Simulation summary

| formula | symmetry | method | volume of the conventional unit cell [Å³] | number of atoms in the cell |
|---|---|---|---|---|
| Al17O21N3 | P1 | DFT-HSE06 | 373.9 | 41 |